BaCo2(PO4)2 (No. 147); r²SCAN+U; mean electron effective mass: 8.70 electron masses
BaSrHf3Se8 (No. 8); r²SCAN (remark: doubtful); mean electron effective mass: 0.61 electron masses